Calculated properties

## I2OV (space group Immm)
r2SCAN+U+rVV10 results
E_hull: 90 meV per atom
total DOS at the Fermi energy: 0.09 per eV per atom
Sommerfeld parameter γ from the bare DOS at EF: 0.84 mJ/(mol K²)
density: 5.27 g/cm³
formation energy per atom including spin-orbit coupling: -1.152 eV/atom

## Bi4I (space group C2/m)
r2SCAN+rVV10 results
E_hull: 16 meV per atom
atomization energy per atom: 2.45 eV/atom
total DOS at the Fermi energy: 0.28 per eV per atom
Sommerfeld parameter γ from the bare DOS at EF: 3.30 mJ/(mol K²)
density: 8.59 g/cm³
formation energy per atom including spin-orbit coupling: -0.120 eV/atom

## NiV2S5 (space group Cmcm)
r2SCAN+rVV10 results
E_hull: 103 meV per atom
atomization energy per atom: 4.62 eV/atom
total DOS at the Fermi energy: 0.15 per eV per atom
Sommerfeld parameter γ from the bare DOS at EF: 2.80 mJ/(mol K²)
density: 3.80 g/cm³

## MnNi3 (space group Pmmm)
r2SCAN results
E_hull: 93 meV per atom
atomization energy per atom: 4.41 eV/atom
total DOS at the Fermi energy: 0.68 per eV per atom
Sommerfeld parameter γ from the bare DOS at EF: 6.44 mJ/(mol K²)
density: 8.50 g/cm³

## Cs3Np3Se8Sn (space group R-3m)
r2SCAN+rVV10 results
E_hull: 32 meV per atom
atomization energy per atom: 4.33 eV/atom
total DOS at the Fermi energy: 0.31 per eV per atom
Sommerfeld parameter γ from the bare DOS at EF: 11.1 mJ/(mol K²)
density: 5.90 g/cm³
formation energy per atom including spin-orbit coupling: -1.490 eV/atom

## MgFe6P4 (space group P-6m2)
r2SCAN results
E_hull: 41 meV per atom
atomization energy per atom: 4.31 eV/atom
total DOS at the Fermi energy: 0.44 per eV per atom
Sommerfeld parameter γ from the bare DOS at EF: 11.6 mJ/(mol K²)
density: 6.08 g/cm³

## H6HfPu2 (space group Immm)
r2SCAN results
E_hull: 35 meV per atom
atomization energy per atom: 3.55 eV/atom
total DOS at the Fermi energy: 0.44 per eV per atom
Sommerfeld parameter γ from the bare DOS at EF: 9.36 mJ/(mol K²)
density: 11.18 g/cm³
formation energy per atom including spin-orbit coupling: -0.562 eV/atom

## Na3CmF8 (space group I4/mmm)
r2SCAN results
E_hull: 0.0 meV per atom
atomization energy per atom: 4.16 eV/atom
total DOS at the Fermi energy: 0.43 per eV per atom
Sommerfeld parameter γ from the bare DOS at EF: 1.21 ×10⁻⁴ k_B/K per atom
density: 4.99 g/cm³
net magnetic moment: 5 μB per formula unit

## FeRh2Zn (space group Fm-3m)
r2SCAN results
E_hull: 0.0 meV per atom
atomization energy per atom: 4.65 eV/atom
total DOS at the Fermi energy: 0.37 per eV per atom
Sommerfeld parameter γ from the bare DOS at EF: 3.52 mJ/(mol K²)
density: 10.24 g/cm³

## La3SSb2 (space group Fddd)
r2SCAN+rVV10 results
E_hull: 32 meV per atom
atomization energy per atom: 5.36 eV/atom
total DOS at the Fermi energy: 0.34 per eV per atom
Sommerfeld parameter γ from the bare DOS at EF: 4.80 mJ/(mol K²)
density: 6.08 g/cm³
formation energy per atom including spin-orbit coupling: -1.806 eV/atom

## Ga2MnRh (space group P4/mmm)
r2SCAN results
E_hull: 66 meV per atom
atomization energy per atom: 4.01 eV/atom
total DOS at the Fermi energy: 0.37 per eV per atom
Sommerfeld parameter γ from the bare DOS at EF: 3.48 mJ/(mol K²)
density: 8.97 g/cm³

## CuGe2LaPt (space group P4/nmm)
r2SCAN results
E_hull: 0.0 meV per atom
atomization energy per atom: 5.08 eV/atom
total DOS at the Fermi energy: 0.36 per eV per atom
Sommerfeld parameter γ from the bare DOS at EF: 4.30 mJ/(mol K²)
density: 9.52 g/cm³
formation energy per atom including spin-orbit coupling: -0.820 eV/atom

## YCI (space group C2/m)
r2SCAN+rVV10 results
E_hull: 0.0 meV per atom
atomization energy per atom: 5.56 eV/atom
total DOS at the Fermi energy: 0.33 per eV per atom
Sommerfeld parameter γ from the bare DOS at EF: 2.34 mJ/(mol K²)
density: 5.14 g/cm³
formation energy per atom including spin-orbit coupling: -1.054 eV/atom

## AgIr2Y2 (space group Immm)
r2SCAN results
E_hull: 26 meV per atom
atomization energy per atom: 5.75 eV/atom
total DOS at the Fermi energy: 0.49 per eV per atom
Sommerfeld parameter γ from the bare DOS at EF: 5.75 mJ/(mol K²)
density: 10.73 g/cm³
formation energy per atom including spin-orbit coupling: -0.672 eV/atom

## Ga2PdRu (space group P4/mmm)
r2SCAN results
E_hull: 21 meV per atom
atomization energy per atom: 4.53 eV/atom
total DOS at the Fermi energy: 0.22 per eV per atom
Sommerfeld parameter γ from the bare DOS at EF: 2.12 mJ/(mol K²)
density: 10.34 g/cm³

## Cu6NbSe8Ti (space group P-42m)
r2SCAN results
E_hull: 2 meV per atom
atomization energy per atom: 4.04 eV/atom
total DOS at the Fermi energy: 0.65 per eV per atom
Sommerfeld parameter γ from the bare DOS at EF: 24.6 mJ/(mol K²)
density: 5.30 g/cm³